AlPTe3Se (#1)
functional: r2SCAN meta-GGA
unit-cell volume: 194.3 Å³
number of atoms in the cell: 6
volume per atom: 32.39 Å³

HgMg2S2Se (#160)
functional: PET-OMAD-S (machine-learned potential)
cell volume (hexagonal axes, 18 atoms): 441.8 Å³

Ag5Au2 intermetallic (#12)
functional: PET-OMAD-S (machine-learned potential)
unit cell volume (14 atoms): 233.6 Å³
volume per atom: 16.69 Å³

NaZn2GaO4 (Pmn21)
functional: r2SCAN meta-GGA
unit cell volume: 197.6 Å³
number of atoms in the cell: 16

CrRhGe (chromium rhodium germanide) (#46)
functional: DFT (PBE)
volume of the conventional unit cell: 532.8 Å³
number of formula units Z: 12

ScPd2In2 intermetallic (#164)
functional: r2SCAN meta-GGA
unit cell volume: 99.55 Å³
number of atoms in the cell: 5
volume per atom: 19.91 Å³

grumiplucite (HgBi2S4)
functional: HSE06 hybrid DFT
cell volume V: 743.4 Å³
number of formula units Z: 4

YCuBi2 intermetallic (#129)
functional: r2SCAN meta-GGA
volume of the unit cell: 197.4 Å³
number of atoms in the cell: 8

AgBO2 (#15)
functional: r²SCAN+D3(BJ)
cell volume V: 192.1 Å³
number of atoms in the cell: 16

Ba3LaLuS6 (barium lanthanum lutetium sulfide) (#167)
functional: r²SCAN+rVV10
volume of the conventional unit cell (hexagonal axes, 66 atoms): 1839 Å³

ZrRhPdAg intermetallic (#47)
functional: r2SCAN meta-GGA
unit cell volume: 65.05 Å³
number of atoms in the cell: 4

WMoSe4 (tungsten molybdenum selenide) (#11)
functional: r²SCAN+rVV10
unit cell volume: 255.3 Å³
number of formula units Z: 2